Calculated properties

With r²SCAN+rVV10, we obtain for Ag1 Br4 I2 (space group P1) a D(EF) with spin-orbit interaction of 0.31 per eV per atom. With r2SCAN meta-GGA, we obtain for Pd4 Th3 (space group R3̄) a D(EF) with spin-orbit interaction of 0.67 per eV per atom. Calculations on Mo1 Ta1 V1 W1 (space group F4̄3m) with r2SCAN meta-GGA yield a D(EF) with spin-orbit interaction of 0.86 per eV per atom. Calculations on Au1 Y3 Zn3 (space group Imm2) with r2SCAN meta-GGA yield a D(EF) with spin-orbit interaction of 0.73 per eV per atom. Calculations on Mn1 Np2 Rb3 Te6 (space group C2/m) with r²SCAN+rVV10 yield a D(EF) with spin-orbit interaction of 0.19 per eV per atom. With r2SCAN meta-GGA, we obtain for Al2 Ni9 Sb1 (space group P4/mmm) a D(EF) with spin-orbit interaction of 0.48 per eV per atom. Calculations on In2 Ir1 Pd1 (space group P4/mmm) with r2SCAN meta-GGA yield a D(EF) with spin-orbit interaction of 0.40 per eV per atom. With r2SCAN meta-GGA, we obtain for Cr2 Mn1 Pt9 (space group P4/mmm) a D(EF) with spin-orbit interaction of 0.98 per eV per atom and a cohesive energy per atom with spin-orbit coupling (SOC) of 5.09 eV per atom.